Calculated properties

[r²SCAN+rVV10] CaSb6S8I4 in P-1: electrons per atom (filled shells, Sb 5s) = 1.9, band centre from the valence band top (filled shells, Sb 5s) = -8.03 eV, electrons per atom (filled shells, Sb 5p) = 2.4, electrons per atom (filled shells, S 3p) = 4.6, band centre from the valence band top (filled shells, S 3p) = -2.53 eV, electrons per atom (filled shells, I 5p) = 5.3
[r²SCAN+rVV10] C17H9Cl2NO3Zn in P-1: electrons per atom (filled shells, N 2p) = 3.6, band centre from the valence band top (filled shells, N 2p) = -4.84 eV, electrons per atom (filled shells, H 1s) = 0.7, band centre from the valence band top (filled shells, H 1s) = -5.88 eV, electrons per atom (filled shells, Zn 3d) = 10, band centre from the valence band top (filled shells, Zn 3d) = -5.08 eV
[r²SCAN] PdSn4 in Ccce: electrons per atom (filled shells, Pd 4d) = 9.3, band centre from the Fermi level (filled shells, Pd 4d) = -3.79 eV, electrons per atom (filled shells, Sn 5s) = 1.6, band centre from the Fermi level (filled shells, Sn 5s) = -6.88 eV, electrons per atom (filled shells, Sn 5p) = 2.4, band centre from the Fermi level (filled shells, Sn 5p) = -3.32 eV
[r²SCAN] K4Pa3SnO12 in Im-3m: electrons per atom (filled shells, Sn 5s) = 0.7, band centre from the Fermi level (filled shells, Sn 5s) = -5.73 eV, electrons per atom (filled shells, Sn 5p) = 0.9, band centre from the Fermi level (filled shells, Sn 5p) = -2.95 eV, electrons per atom (filled shells, O 2p) = 4.7, band centre from the Fermi level (filled shells, O 2p) = -1.62 eV
[r²SCAN] YNiGe2 in Immm: electrons per atom (filled shells, Ge 4p) = 2.9, band centre from the Fermi level (filled shells, Ge 4p) = -3.41 eV
[r²SCAN] PrCrGe3 in P6_3/mmc: electrons per atom (filled shells, Pr 5d) = 2.2, band centre from the Fermi level (filled shells, Pr 5d) = -3.68 eV, electrons per atom (filled shells, Cr 3d) = 5.1, band centre from the Fermi level (filled shells, Cr 3d) = -2.43 eV, electrons per atom (filled shells, Ge 4s) = 1.4, band centre from the Fermi level (filled shells, Ge 4s) = -9.26 eV
[r²SCAN] HfCoRh4Zn2 in P4/mmm: electrons per atom (filled shells, Zn 3d) = 10, band centre from the Fermi level (filled shells, Zn 3d) = -7.04 eV
[r²SCAN] Ca2Ag6P5 in I4/mmm: electrons per atom (filled shells, Ag 4d) = 9.8, band centre from the Fermi level (filled shells, Ag 4d) = -5.26 eV, electrons per atom (filled shells, P 3p) = 4.2, band centre from the Fermi level (filled shells, P 3p) = -4.07 eV